Computed values

Au3PSe4 in I-42m was studied in hybrid DFT (HSE06), where its cell volume per atom equals 25 A^3/atom.
CsGeO6Cl in P312 (-0.8% uniaxial strain along [11-20]) was studied in r2SCAN+D3(BJ) (remark: doubtful), where its directionally averaged hole effective mass (harmonic mean) equals 5.429 m0.
Ag2MnGeSe4 in Pmn2_1 was studied in r2SCAN+rVV10, where its ΔE to next VB (same spin) equals 0.07 eV.
VCrMn2 in P4/mmm was studied in DFT (r2SCAN), where its N(EF) equals 0.34 per eV per atom.
Within DFT (r2SCAN), SrZnInGa2 in C2 is found to have a length of lattice vector a of 6.283 Å, a cell length b of 11.28 Å, a c lattice constant of 4.435 Å, a mass density of 6.073 g/cm^3, an average nearest-neighbor distance of 2.749 Å and a Ga–neighbour distance averaged over the 4 closest atoms of 2.704 Å.
Within r2SCAN+rVV10, C13H20N2O5 in C2/c is found to have a 2p orbital population per C atom (occupied states) of 2.7, a carbon 2p band centre (filled states only, valence band top at zero) of -4.86 eV, a 1s orbital population per H atom (occupied states) of 0.7, a hydrogen 1s band centre (filled states only, valence band top at zero) of -5.15 eV, a 2p orbital population per O atom (occupied states) of 4.5 and an oxygen 2p band centre (filled states only, valence band top at zero) of -3.54 eV.
The O(1s) photoemission peak of SrY2O4 in Pnma was studied in hybrid DFT (HSE06), where its binding energy EB (E_VBM = 0) equals 526.06 eV.
Within r2SCAN+rVV10, Tl2Ca3Cl8 in C2/m is found to have a formation energy relative to the convex hull of 44 meV/atom, a cohesive energy per atom of 3.97 eV/atom, a mass density of 3.29 g/cm^3 and a formation energy per atom including spin-orbit coupling of -2.261 eV/atom.
Within hybrid DFT (HSE06), bismuth incorporated on the zirconium site in amorphous ZrSiO (atomic ratio Zr:Si:O = 16.7:16.7:66.7) (mean over sites) (remark: this method missed its lab check; a learned potential made the glass) is found to have an Et − EV, vertical transition +1 → 0 of 3.19 eV, a vertical trap depth below the conduction band edge for q = +1 → 0 of 2.39 eV, an Et − EV, vertical transition 0 → +1 of 0.12 eV, a vertical trap depth below the conduction band edge for q = 0 → +1 of 5.46 eV, an Et − EV, vertical transition 0 → -1 of 2.66 eV and a vertical trap depth below the conduction band edge for q = 0 → -1 of 2.92 eV.
Within r2SCAN with HSE06 band edges, In on Si's site in hexagonal diamond Si in P63/mmc is found to have a (0/-) CTL above the VBM of 0.04 eV and a (0/-) CTL below the CBM of 0.93 eV. Measurements on Si (Fd-3m) find a defect level above the valence band of 155 meV (for In, acceptor, ionisation energy) and a defect level above the valence band of 0.16 eV (for In, 300 K, acceptor).
NiGaO3 in P-1 was studied in r2SCAN+U, where its average atomic basin volume of nickel from Bader analysis equals 7.6 Å^3, its average atomic basin volume of gallium from Bader analysis equals 7.1 Å^3 and its average atomic basin volume of oxygen from Bader analysis equals 10.8 Å^3.
Within hybrid DFT (HSE06), Sc4V2O9 in P-3c1 is found to have a maximum magnitude of the atomic-sphere moment μ(V) of 1.54 Bohr magnetons.